Computed values

Crystal; Space group; Functional; Remark; Result
ScTiSiP; Cmcm; r2SCAN; -; unit cell volume (16 atoms) 269.6 Å³
In2AlN3; P3m1; r2SCAN; -; "unit cell volume (12 atoms) 166.0 Å³; volume per atom 13.84 Å³"
CoSc2O; R-3m; HSE06; -; "unit cell volume (hexagonal axes) 162.1 Å³; number of formula units Z 3; volume per atom 13.51 Å³"
CoC6H2O4N2·4H2O; P-1; r2SCAN+rVV10; -; "unit cell volume (27 atoms) 241.9 Å³; volume per atom 8.960 Å³"
FeCo2; I4/mmm; r2SCAN; -; unit cell volume (6 atoms) 67.50 Å³
C5H3Cl2HgI2N; C2/c; LDA; -; "unit cell volume 2001 Å³; number of formula units Z 8"
NaLaTe2; I41/amd; r2SCAN+rVV10; -; "unit cell volume 546.9 Å³; number of formula units Z 4"
Ti5MnRh4; P4/mmm; r2SCAN; -; "unit cell volume 143.7 Å³; number of formula units Z 1"
Cu4Bi; I4/m; HSE06; -; "unit cell volume 153.3 Å³; number of atoms in the cell 10; volume per atom 15.33 Å³"
cubic SrZrO3; -; PBEsol; -; unit cell volume (Z = 1) 70.57 Å³
LiMnF3; Pm-3m; PBEsol; -; unit cell volume (Z = 1) 68.35 Å³
HfWC; P3m1; r2SCAN; -; "unit cell volume 41.99 Å³; number of atoms in the cell 3; volume per atom 14.00 Å³"
SrPbNd4O8; Amm2; MACE-MPA-0 (machine-learned potential); -; "unit cell volume 482.5 Å³; number of formula units Z 2"
SrLaIn; P63/mmc; r2SCAN; -; "unit cell volume 208.3 Å³; number of formula units Z 2"
Hg2CaGe; Fm-3m; r2SCAN; -; "unit cell volume (16 atoms) 370.4 Å³; volume per atom 23.15 Å³"
Sc6NiTe2; P-62m; r2SCAN; -; "unit cell volume 194.9 Å³; number of atoms in the cell 9"
LaNi2B2C; I4/mmm; PBEsol; -; "unit cell volume 136.5 Å³; number of atoms in the cell 12"
RbLaS2; R-3m; PBEsol; -; "unit cell volume (hexagonal axes) 356.8 Å³; number of atoms in the cell 12"
MnHgS2; Pmc2_1; PBEsol; not the ground state; unit cell volume (Z = 2) 183.8 Å³
WTiO4; I41md; PET-MAD-S 1.6 (machine-learned potential); -; "unit cell volume 260.9 Å³; number of formula units Z 4"
RaTcO3; R-3m; r2SCAN; -; unit cell volume (hexagonal axes, Z = 9) 663.3 Å³
SrZn2MoN4; I-42d; r2SCAN; -; "unit cell volume (32 atoms) 476.2 Å³; volume per atom 14.88 Å³"
In2PSb; P3m1; PET-OMAD-S (machine-learned potential); -; "unit cell volume 119.1 Å³; number of formula units Z 1"
HfGe2SiO8; Pm; vdW-DF2; -; "unit cell volume 128.8 Å³; number of atoms in the cell 12"